First-principles data

Calculations on Tl3TeS3 (No. 12) with r2SCAN+rVV10 yield a states at the Fermi level per eV per atom of its element (Tl 6s) of 0.030, a states at the Fermi level per eV per atom of its element (Tl 6p) of 0.019, a states at the Fermi level per eV per atom of its element (Te 5s) of 0.00, a states at the Fermi level per eV per atom of its element (Te 5p) of 0.13 and a states at the Fermi level per eV per atom of its element (S 3p) of 0.093. Calculations on PdNi2Al (No. 123) (uniaxially strained by -1.5% along [001]) with DFT-HSE06 yield a magnetic moment of 0.32 μB per atom. Calculations on KAg2AsO4 (No. 121) with DFT-HSE06 yield an electronic permittivity of 3.40, a refractive index of 1.84, a birefringence of 0.051, a reflectance below the gap of 0.088 and an electronic polarisability of 13.0 Å³ per formula unit. Calculations on Ti3P-type Ta3Si with DFT-r2SCAN yield a vibrational free energy (50 K) of 36 meV/atom, a vibrational free energy (100 K) of 33 meV/atom, a vibrational free energy (200 K) of 15 meV/atom, a vibrational free energy (298 K) of -13 meV/atom, a vibrational free energy (600 K) of -140 meV/atom and a vibrational free energy (1000 K) of -368 meV/atom. Calculations on BaCrTeO6 (No. 5) with DFT-HSE06 yield a calculated band gap of 2.89 eV. Calculations on BiAl2SbO8 (No. 65) with DFT-r2SCAN yield an electron mass (along a) of 0.20 m_e, an electron mass (along c) of 0.29 m_e and an electron mass (along b) of 0.35 m_e. With DFT-PBEsol, we obtain for ScTiPt (P-62m) a formation energy of -0.85 eV per atom. Calculations on Hf4InC3 (P63/mmc) with DFT-r2SCAN yield a volume of 15.1 Å³ per atom.